DFT results

Within r2SCAN+U, Na₂CuAlF₇ (Imma, no. 74) is found to have an E_above_hull of 13 meV/atom and a mass density of 3.44 g/cm³.

SrCaNF (R3m) was studied in r²SCAN, where its E_above_hull equals 21 meV/atom, its atomisation energy per atom equals 4.53 eV atom⁻¹ and its mass density equals 3.91 g/cm³.

AcSeI (P4/nmm, no. 129) was studied in r2SCAN+rVV10, where its E_above_hull equals 57 meV/atom, its atomisation energy per atom equals 4.75 eV atom⁻¹, its mass density equals 6.40 g/cm³ and its energy of formation including the spin-orbit interaction equals -2.072 eV atom⁻¹.

Within r²SCAN, CsScF₄ (Cmcm, no. 63) is found to have an E_above_hull of 9 meV/atom, an atomisation energy per atom of 5.26 eV atom⁻¹ and a mass density of 3.62 g/cm³.

CsK₃Zn₂H₈ (P3̄m1, no. 164) was studied in r²SCAN, where its E_above_hull equals 59 meV/atom, its atomisation energy per atom equals 2.05 eV atom⁻¹ and its mass density equals 2.33 g/cm³.

Within r²SCAN, K₂Pd(SO₄)₂ (P1̄, no. 2) is found to have an E_above_hull of 0.0 meV/atom, an atomisation energy per atom of 4.28 eV atom⁻¹ and a mass density of 2.89 g/cm³.

Within r2SCAN+rVV10, K2TlBr3 (Immm) is found to have an E_above_hull of 11 meV/atom, an atomisation energy per atom of 3.07 eV atom⁻¹, a mass density of 4.09 g/cm³ and an energy of formation including the spin-orbit interaction of -1.597 eV atom⁻¹.

Within r²SCAN, RbTlRhF₆ (P312, no. 149) is found to have an E_above_hull of 65 meV/atom, an atomisation energy per atom of 3.64 eV atom⁻¹, a mass density of 4.68 g/cm³ and an energy of formation including the spin-orbit interaction of -2.119 eV atom⁻¹.

Within r2SCAN+rVV10, K₂SrGeCl₆ (R3, no. 146) is found to have an E_above_hull of 76 meV/atom, an atomisation energy per atom of 3.61 eV atom⁻¹ and a mass density of 2.50 g/cm³.

Within r2SCAN+rVV10, C₁₁H₁₀AgF₃N₆O₃S (P1̄, no. 2) is found to have an E_above_hull of 347 meV/atom, an atomisation energy per atom of 4.71 eV atom⁻¹ and a mass density of 2.20 g/cm³.

Ag₂Hg₃US₆ (C2/m, no. 12) was studied in r2SCAN+rVV10, where its E_above_hull equals 113 meV/atom, its atomisation energy per atom equals 3.24 eV atom⁻¹, its mass density equals 7.46 g/cm³ and its energy of formation including the spin-orbit interaction equals -0.496 eV atom⁻¹.

Fr2PuTe3 (C2/m) was studied in r2SCAN+rVV10, where its E_above_hull equals 101 meV/atom, its mass density equals 6.55 g/cm³ and its energy of formation including the spin-orbit interaction equals -1.205 eV atom⁻¹.